Calculated properties

At the r2SCAN level, the Mn2VAl(111) surface in Fm-3m, No. 225 (top layer Mn, then Al and, on the other side, top layer V, then Mn) shows an average surface energy of 2.26 J/m² and a mean direction-averaged surface stress (tensile positive) of 0.5 N/m. At the r2SCAN level, the NiCu3(110) surface in Pm-3m, No. 221 (top layer NiCu, then 2 Cu and, on the other side, top layer 2 Cu, then NiCu) shows an average surface energy of 2.06 J/m² and a mean direction-averaged surface stress (tensile positive) of 1.5 N/m. According to r2SCAN, the orthorhombic RuB2(010) surface (top layer Ru, then B and, on the other side, top layer B, then B) has an average surface energy of 3.40 J/m² and a mean direction-averaged surface stress (tensile positive) of 1.3 N/m. According to r2SCAN, the La7Pd3(10-11) surface in P63mc, No. 186 (top layer La (out of 3 La), then LaPd2 and, on the other side, top layer Pd, then 2 La (out of 3 La) and 2 La) has an average surface energy of 0.91 J/m² and a mean direction-averaged surface stress (tensile positive) of 0.6 N/m. According to r2SCAN, the L10 VPt(100) surface (top layer V, then Pt and, on the other side, top layer Pt, then V) has an average surface energy of 2.65 J/m² and a mean direction-averaged surface stress (tensile positive) of 0.5 N/m. According to r2SCAN+rVV10, the Ga(NH3)F3(102) surface in Aem2, No. 39 (top layer a half-occupied layer of F, then NH2 and, on the other side, top layer a half-occupied layer of F, then F) has an average surface energy of 0.63 J/m² and a mean direction-averaged surface stress (tensile positive) of 0.4 N/m. At the r2SCAN level, the (001) surface of BaTa4O6 in P4/mmm (ending in BaO over 2 O and, on the other side, ending in 2 O over Ta) shows an average surface energy of 1.20 J/m² and a mean direction-averaged surface stress (tensile positive) of 2.6 N/m. At the r2SCAN level, the L21 Ru2MnSn(111) surface (top layer a half-occupied layer of Ru, then Sn and, on the other side, top layer a half-occupied layer of Ru, then Mn) shows an average surface energy of 2.38 J/m² and a mean direction-averaged surface stress (tensile positive) of 2.0 N/m.